First-principles data

Within r2SCAN+rVV10, NpTlNaCl₆ (P-31c, no. 163) is found to have a net spin moment of 0.33 Bohr magnetons per atom.